Computed values

| compound | space group | system | method | remark | result |
|---|---|---|---|---|---|
| half-Heusler CoZrSb | - | - | optB86b-vdW | - | calculated direct band gap 1.76 eV |
| Ir2RhW2B5 | Imm2, #44 | - | r2SCAN meta-GGA | metallic, and in good metals electrons carry most of the heat | ratio of bulk modulus to shear modulus 1.67; longitudinal wave velocity 6.26 km s⁻¹; S-wave velocity VS 3.62 km s⁻¹; average acoustic velocity 4.02 km s⁻¹; Debye temperature 545 K; amorphous limit of the lattice thermal conductivity 1.6 W/(m K) |
| Ru4LaB4 | P42/n, #86 | one boron and one ruthenium atom with their lattice sites swapped, charge: 0 | r2SCAN meta-GGA | ends as another defect, in which an exchanged atom lies far from the site that it was given | defect formation energy E_form of a closely spaced antisite pair 2.92 eV |
| C4H4N8O2 | P21/c, #14 | - | r2SCAN+rVV10 | - | mean C Bader volume 6.1 Å3; mean H Bader volume 3.8 Å3; mean O Bader volume 17.7 Å3; mean N Bader volume 12.0 Å3 |